We ran LDA on ZrTaC2 (#166) and found that its conventional cell volume (hexagonal axes) is 137.9 Å³ and its number of atoms in the cell is 12.
We ran MACE-MPA-0 (machine-learned potential) on AgGaAl5 (#123) and found that its volume of the unit cell is 126.1 Å³ and its number of atoms in the cell is 7.
When Na9AsTe3 (Pm-3m) is calculated with PBEsol, the cell volume V is 376.1 Å³ and the number of atoms in the cell is 13.
We ran MACE-MPA-0 (machine-learned potential) on MoMnHgAl9 (#187) and found that its unit cell volume (12 atoms) is 205.1 Å³ and its volume per atom is 17.09 Å³.